r2SCAN gives the (010) surface of Sc3Co2Si3 (space group Cmcm) (remark: on (010), C next to Sc, H to Co and Sc) a barrier to splitting adsorbed CH4 in r2SCAN of 1.06 eV, a barrier to splitting gaseous CH4 in r2SCAN of 0.848 eV, an energy of CH4's fragments side by side in r2SCAN of 0.46 eV and a transition-state energy for splitting CH4 in r2SCAN of 0.85 eV.